DFT results

BiNiHo [F$\bar{4}$3m, No. 216] by r²SCAN with spin–orbit coupling (remark: The undoped crystal's own electrons and holes change the coefficient by 10 μV/K or more up to 10¹⁸ per cm³ at 300 K, up to 10¹⁹ at 600 K and up to 10²⁰ at 900 K, and the second set's often at heavier doping and lower temperature too. Those values, of which some even have their sign reversed, hang on the gap, and on giving electrons and holes the same relaxation time. In the DFT code and without spin-orbit coupling, HSE06 gives these bands a gap of 0.30 eV) => Seebeck coefficient at zero doping and T = 300 K 59 μV/K, Seebeck coefficient at zero doping and T = 600 K 3 μV/K, Seebeck coefficient at zero doping and T = 900 K -17 μV/K
InBi$_{3}$Te$_{6}$ [R3m, No. 160] by r²SCAN with spin–orbit coupling (remark: The undoped crystal's own electrons and holes change the coefficient by 10 μV/K or more up to 10¹⁹ per cm³ at 300 K, up to 10²⁰ at 600 K and up to 10²⁰ at 900 K, and the second set's often at heavier doping and lower temperature too. Those values, of which some even have their sign reversed, hang on the gap, and on giving electrons and holes the same relaxation time. r2SCAN usually makes a gap too narrow. HSE06 gives these bands a gap of 0.03 eV) => S$_{a}$ (undoped, 300 K) -62 μV/K, S$_{a}$ (undoped, 600 K) -73 μV/K, S$_{a}$ (undoped, 900 K) -91 μV/K, thermopower S (undoped, c direction, 600 K) 33 μV/K
rhombohedral bismuth(III) iodide [R$\bar{3}$, No. 148] by HSE06 with spin–orbit coupling => Seebeck coefficient at zero doping and T = 900 K -538 μV/K
silver metaborate (AgBO$_{2}$) [I$\bar{4}$2d, No. 122] by r²SCAN with spin–orbit coupling => S$_{a}$ (undoped, 900 K) -782 μV/K, thermopower S (undoped, c direction, 900 K) -751 μV/K
SrBaGe [Pnma, No. 62] by HSE06 with spin–orbit coupling => Seebeck coefficient at zero doping and T = 300 K -87 μV/K, Seebeck coefficient at zero doping and T = 600 K -64 μV/K, Seebeck coefficient at zero doping and T = 900 K -83 μV/K
BiTeS [C2/m, No. 12] by HSE06 with spin–orbit coupling => intrinsic thermopower along the third most conductive direction at 300 K 14 μV/K, intrinsic thermopower along the third most conductive direction at 600 K 21 μV/K, intrinsic thermopower along the third most conductive direction at 900 K 39 μV/K
Zn$_{2}$Ba$_{2}$O$_{2}$TeSe [P3m1, No. 156] by HSE06 with spin–orbit coupling => Seebeck coefficient at zero doping and T = 900 K -268 μV/K
Ti$_{3}$Pb$_{2}$O$_{8}$ [C2/m, No. 12] by r²SCAN with spin–orbit coupling => Seebeck coefficient at zero doping and T = 900 K 620 μV/K
As$_{2}$SeS$_{2}$ [P2$_{1}$/c, No. 14] by HSE06 with spin–orbit coupling => Seebeck coefficient at zero doping and T = 900 K -396 μV/K
Y4MgSe7 [Cm] by r²SCAN with spin–orbit coupling (remark: The undoped crystal's own electrons and holes change the coefficient by 10 μV/K or more up to 10¹⁸ per cm³ at 900 K, and the second set's often at heavier doping and lower temperature too. Those values hang on the gap, and on giving electrons and holes the same relaxation time. r2SCAN usually makes a gap too narrow. HSE06 gives these bands a gap of 1.31 eV) => intrinsic thermopower along the most conductive direction at 600 K -676 μV/K, intrinsic thermopower along the most conductive direction at 900 K -468 μV/K, 600 K undoped thermopower along the axis of second-highest σ 879 μV/K, 900 K undoped thermopower along the axis of second-highest σ 661 μV/K, intrinsic thermopower along the third most conductive direction at 600 K -206 μV/K, intrinsic thermopower along the third most conductive direction at 900 K -153 μV/K
Cu$_{2}$SiS$_{3}$ [Imm2, No. 44] by r²SCAN with spin–orbit coupling (remark: The undoped crystal's own electrons and holes change the coefficient by 10 μV/K or more up to 10¹⁹ per cm³ at 600 K and up to 10²⁰ at 900 K, and the second set's often at heavier doping and lower temperature too. Those values, of which some even have their sign reversed, hang on the gap, and on giving electrons and holes the same relaxation time. r2SCAN usually makes a gap too narrow. HSE06 gives these bands a gap of 1.14 eV) => Seebeck coefficient at zero doping and T = 300 K -286 μV/K, Seebeck coefficient at zero doping and T = 600 K -170 μV/K, Seebeck coefficient at zero doping and T = 900 K -149 μV/K
MgCdTeSe [R3m] by r²SCAN with spin–orbit coupling => Seebeck coefficient at zero doping and T = 900 K -360 μV/K
half-Heusler SnCoV by r²SCAN with spin–orbit coupling (remark: The undoped crystal's own electrons and holes change the coefficient by 10 μV/K or more up to 10¹⁸ per cm³ at 600 K and up to 10¹⁹ at 900 K, and the second set's often at heavier doping and lower temperature too. Those values hang on the gap, and on giving electrons and holes the same relaxation time) => Seebeck coefficient at zero doping and T = 600 K -213 μV/K, Seebeck coefficient at zero doping and T = 900 K -10 μV/K
PtLa$_{2}$O$_{4}$ [Cmce, No. 64] by r²SCAN with spin–orbit coupling (remark: The undoped crystal's own electrons and holes change the coefficient by 10 μV/K or more up to 10¹⁸ per cm³ at 600 K and up to 10²⁰ at 900 K, and the second set's often at heavier doping and lower temperature too. Those values, of which some even have their sign reversed, hang on the gap, and on giving electrons and holes the same relaxation time. r2SCAN usually makes a gap too narrow. HSE06 gives these bands a gap of 1.76 eV) => S$_{a}$ (undoped, 600 K) 724 μV/K, S$_{a}$ (undoped, 900 K) 536 μV/K, Seebeck coefficient S$_{b}$ of the undoped material at 600 K -164 μV/K, Seebeck coefficient S$_{b}$ of the undoped material at 900 K -134 μV/K, thermopower S (undoped, c direction, 600 K) -160 μV/K, thermopower S (undoped, c direction, 900 K) -130 μV/K
In$_{3}$AgAs$_{2}$S$_{2}$ [P$\bar{4}$m2, No. 115] by r²SCAN with spin–orbit coupling (remark: The undoped crystal's own electrons and holes change the coefficient by 10 μV/K or more up to 10¹⁸ per cm³ at 300 K, up to 10¹⁹ at 600 K and up to 10²⁰ at 900 K, and the second set's often at heavier doping and lower temperature too. Those values, of which some even have their sign reversed, hang on the gap, and on giving electrons and holes the same relaxation time. r2SCAN usually makes a gap too narrow) => S$_{a}$ (undoped, 300 K) -269 μV/K, S$_{a}$ (undoped, 600 K) -136 μV/K, S$_{a}$ (undoped, 900 K) -100 μV/K, thermopower S (undoped, c direction, 300 K) -282 μV/K, thermopower S (undoped, c direction, 600 K) -159 μV/K, thermopower S (undoped, c direction, 900 K) -133 μV/K
Y$_{4}$N$_{2}$Se$_{2}$S [C2/m, No. 12] by r²SCAN with spin–orbit coupling => intrinsic thermopower along the most conductive direction at 900 K -672 μV/K, 900 K undoped thermopower along the axis of second-highest σ 1094 μV/K, intrinsic thermopower along the third most conductive direction at 900 K -581 μV/K
MgCu$_{2}$SiSe$_{3}$S [Cm, No. 8] by r²SCAN with spin–orbit coupling => Seebeck coefficient at zero doping and T = 900 K -571 μV/K
hafnium diphosphide (HfP$_{2}$) [Pnma, No. 62] by HSE06 with spin–orbit coupling => thermopower S (undoped, c direction, 300 K) -4 μV/K, thermopower S (undoped, c direction, 600 K) -3 μV/K, thermopower S (undoped, c direction, 900 K) -1 μV/K
InHg$_{2}$AgTe$_{4}$ [I$\bar{4}$2m, No. 121] by r²SCAN with spin–orbit coupling (remark: The undoped crystal's own electrons and holes change the coefficient by 10 μV/K or more up to 10¹⁹ per cm³ at 300 K, up to 10¹⁹ at 600 K and up to 10²⁰ at 900 K, and the second set's often at heavier doping and lower temperature too. Those values, of which some even have their sign reversed, hang on the gap, and on giving electrons and holes the same relaxation time. r2SCAN usually makes a gap too narrow. HSE06 gives these bands a gap of 0.25 eV) => S$_{a}$ (undoped, 300 K) -73 μV/K, S$_{a}$ (undoped, 600 K) -65 μV/K, S$_{a}$ (undoped, 900 K) -59 μV/K, thermopower S (undoped, c direction, 300 K) -70 μV/K, thermopower S (undoped, c direction, 600 K) -62 μV/K, thermopower S (undoped, c direction, 900 K) -54 μV/K
Ba2LaSnS5 [Cmc21] by HSE06 with spin–orbit coupling => S$_{a}$ (undoped, 300 K) 4 μV/K, S$_{a}$ (undoped, 600 K) 2 μV/K, S$_{a}$ (undoped, 900 K) 3 μV/K, Seebeck coefficient S$_{b}$ of the undoped material at 300 K -23 μV/K, Seebeck coefficient S$_{b}$ of the undoped material at 600 K -62 μV/K, Seebeck coefficient S$_{b}$ of the undoped material at 900 K -178 μV/K
chalcopyrite cadmium germanium diarsenide [I$\bar{4}$2d, No. 122] by r²SCAN with spin–orbit coupling (remark: The undoped crystal's own electrons and holes change the coefficient by 10 μV/K or more up to 10¹⁹ per cm³ at 600 K and up to 10¹⁹ at 900 K, and the second set's often at heavier doping and lower temperature too. Those values, of which some even have their sign reversed, hang on the gap, and on giving electrons and holes the same relaxation time. r2SCAN usually makes a gap too narrow. HSE06 gives these bands a gap of 0.52 eV) => S$_{a}$ (undoped, 300 K) -202 μV/K, S$_{a}$ (undoped, 600 K) -112 μV/K, S$_{a}$ (undoped, 900 K) -85 μV/K, thermopower S (undoped, c direction, 300 K) -140 μV/K, thermopower S (undoped, c direction, 600 K) -107 μV/K, thermopower S (undoped, c direction, 900 K) -85 μV/K
ZrCuTlS$_{3}$ [Cmcm, No. 63] by r²SCAN with spin–orbit coupling (remark: The undoped crystal's own electrons and holes change the coefficient by 10 μV/K or more up to 10¹⁹ per cm³ at 900 K, and the second set's often at heavier doping and lower temperature too. Those values hang on the gap, and on giving electrons and holes the same relaxation time. r2SCAN usually makes a gap too narrow) => S$_{a}$ (undoped, 600 K) -105 μV/K, S$_{a}$ (undoped, 900 K) -128 μV/K, Seebeck coefficient S$_{b}$ of the undoped material at 600 K -693 μV/K, Seebeck coefficient S$_{b}$ of the undoped material at 900 K -165 μV/K, thermopower S (undoped, c direction, 600 K) 596 μV/K, thermopower S (undoped, c direction, 900 K) 483 μV/K
CdHg$_{2}$Se$_{3}$ [Cc, No. 9] by r²SCAN with spin–orbit coupling (remark: The undoped crystal's own electrons and holes change the coefficient by 10 μV/K or more up to 10¹⁹ per cm³ at 300 K, up to 10²⁰ at 600 K and up to 10²⁰ at 900 K, and the second set's often at heavier doping and lower temperature too. Those values, of which some even have their sign reversed, hang on the gap, and on giving electrons and holes the same relaxation time. r2SCAN can close a real gap) => intrinsic thermopower along the third most conductive direction at 300 K -72 μV/K, intrinsic thermopower along the third most conductive direction at 600 K -66 μV/K, intrinsic thermopower along the third most conductive direction at 900 K -59 μV/K
ordered AlSb$_{0.5}$P$_{0.5}$ [I$\bar{4}$2d, No. 122] by HSE06 with spin–orbit coupling => Seebeck coefficient at zero doping and T = 900 K -339 μV/K
C20H12FeN8Pt [P-1] by r²SCAN with spin–orbit coupling => intrinsic thermopower along the most conductive direction at 900 K 831 μV/K, 900 K undoped thermopower along the axis of second-highest σ 892 μV/K, intrinsic thermopower along the third most conductive direction at 900 K 94 μV/K
ScBiTe$_{3}$ [R3m, No. 160] by r²SCAN with spin–orbit coupling (remark: The undoped crystal's own electrons and holes change the coefficient by 10 μV/K or more up to 10¹⁹ per cm³ at 300 K, up to 10¹⁹ at 600 K and up to 10²⁰ at 900 K, and the second set's often at heavier doping and lower temperature too. Those values hang on the gap, and on giving electrons and holes the same relaxation time. r2SCAN usually makes a gap too narrow. HSE06 gives these bands a gap of 0.02 eV) => Seebeck coefficient at zero doping and T = 600 K 14 μV/K, Seebeck coefficient at zero doping and T = 900 K 30 μV/K
LuB2C2 [P4/mbm] by HSE06 with spin–orbit coupling => Seebeck coefficient at zero doping and T = 300 K -4 μV/K, Seebeck coefficient at zero doping and T = 600 K -8 μV/K, Seebeck coefficient at zero doping and T = 900 K -10 μV/K
BaTe2 [I4/mcm] by HSE06 with spin–orbit coupling => Seebeck coefficient at zero doping and T = 600 K 13 μV/K, Seebeck coefficient at zero doping and T = 900 K 9 μV/K
CdSbS2Br [C2/m] by r²SCAN with spin–orbit coupling => Seebeck coefficient at zero doping and T = 900 K -600 μV/K
Al8SbAs7 [F-43m] by r²SCAN with spin–orbit coupling => Seebeck coefficient at zero doping and T = 600 K -306 μV/K, Seebeck coefficient at zero doping and T = 900 K -196 μV/K
Cu2HfTe3 [C2/m] by HSE06 with spin–orbit coupling => Seebeck coefficient at zero doping and T = 300 K 237 μV/K, Seebeck coefficient at zero doping and T = 600 K 77 μV/K, Seebeck coefficient at zero doping and T = 900 K 26 μV/K
inverse spinel dizinc stannate [Imma, No. 74] by r²SCAN with spin–orbit coupling => S$_{a}$ (undoped, 900 K) -434 μV/K, Seebeck coefficient S$_{b}$ of the undoped material at 900 K -878 μV/K, thermopower S (undoped, c direction, 900 K) -887 μV/K